Computed values

cubic ZnSrBaSeO6 [F-43m] / r²SCAN / conventional cell volume: 487.4 Å³ / number of atoms in the cell: 40
cubic HgMgRb2F6 [Fm-3m] / LDA / volume of the conventional unit cell: 595.2 Å³ / number of formula units Z: 4